With MACE-MPA-0 (machine-learned potential), we obtain for Na2In2TeSe3 (C2) an incompressibility of 24 GPa. Calculations on Zr3Ti4 (P63/m) with DFT (r2SCAN) yield an incompressibility of 105 GPa. With DFT (r2SCAN), we obtain for lanthanum fluoride molybdate (P2$_1$/c) an incompressibility of 70 GPa. Calculations on NbMoSi (Ima2) with PET-MAD-S 1.6 (machine-learned potential) yield an incompressibility of 187 GPa.